Computed values

r2SCAN's bands fitted to HSE06's (with spin-orbit coupling) gives As2S3 (space group P63) (temperature: 600, bands: hse06, doping: 21) a band gap E_g used in the calculation (HSE06 including spin–orbit interaction, overlap counted as negative) of 2.16 eV.